First-principles data

crystal & symmetry & system & method & scalar surface stress ½ Tr f (positive if tensile) [N/m] \\
\hline
Y3CuAl3 & C2/m & (20-1) surface, ending in Y over Y and Y & r2SCAN & 0.7 \\